Computed values

Compound, Symmetry, Functional, Result
SnP, I4mm, GGA-PBEsol, volume of the unit cell (Z = 2) 86.61 Å³
Zn2HfSnO6, R3, r²SCAN-L, "unit cell volume (hexagonal axes, Z = 3) 347.8 Å³"
calcium acetylide-I, #139, PET-OMat-S (machine-learned potential), cell volume (6 atoms) 96.58 Å³; volume per atom 16.10 Å³
cubic HoPd3S4, #223, r²SCAN, unit cell volume (Z = 2) 295.0 Å³
Na2Sc2Si3O10, P-1, r²SCAN, conventional cell volume 801.0 Å³; number of atoms in the cell 68; volume per atom 11.78 Å³
monoclinic Lu2TaNbO8, #3, GGA-PBEsol, unit cell volume (12 atoms) 140.7 Å³
ZnSe, I-43m, PET-MAD-S 1.6 (machine-learned potential), conventional cell volume 462.6 Å³; number of formula units Z 8
hexagonal SiGe, #194, optB88-vdW, unit cell volume 76.73 Å³; number of formula units Z 2
cubic calcium hexafluorozirconate, -, DFT-LDA, volume of the conventional unit cell 587.2 Å³; number of atoms in the cell 32
SrFeNiO4, Cm, PBE+U, cell volume V (56 atoms) 809.8 Å³
cubic SrCr3Ti4O12, #204, r²SCAN+U, unit cell volume 424.0 Å³; number of formula units Z 2
rhombohedral NdLa, #166, GGA-PBE, cell volume V (hexagonal axes) 213.0 Å³; number of formula units Z 3
orthorhombic CuAl, #63, GGA-PBEsol, unit cell volume 107.1 Å³; number of atoms in the cell 8
hexagonal Hf4AuC2P, #187, HSE, unit-cell volume 126.5 Å³; number of formula units Z 1; volume per atom 15.81 Å³
Mn2AlIn, P4/mmm, SevenNet-0 (machine-learned potential), volume of the unit cell 62.74 Å³; number of formula units Z 1; volume per atom 15.69 Å³
monoclinic FeNiAs4, #10, r²SCAN, unit-cell volume 94.38 Å³; number of atoms in the cell 6; volume per atom 15.73 Å³
trigonal TiMoGeC3, #156, PET-OMat-S (machine-learned potential), unit cell volume 153.7 Å³; number of formula units Z 2
cubic LiAg2Ga, #225, SevenNet-0 (machine-learned potential), unit cell volume 261.0 Å³; number of atoms in the cell 16; volume per atom 16.31 Å³
tetragonal LaRhGa3, #107, GGA-PBEsol, unit cell volume (Z = 2) 192.8 Å³; volume per atom 19.28 Å³
tetragonal Hf3Ge2, #127, r²SCAN, unit-cell volume (Z = 2) 187.0 Å³; volume per atom 18.70 Å³
trigonal TaTi2C2N, #164, GGA-PBEsol, cell volume V 60.44 Å³; number of formula units Z 1
monoclinic SrCaY2Te4, #10, r²SCAN+rVV10, unit-cell volume 249.7 Å³; number of formula units Z 1; volume per atom 31.21 Å³
Cu2AuCl3, P-3m1, PET-MAD-S 1.6 (machine-learned potential), cell volume V (6 atoms) 106.1 Å³
tetragonal lanthanum tantalate, #115, GGA-PBE, volume of the conventional unit cell (6 atoms) 76.64 Å³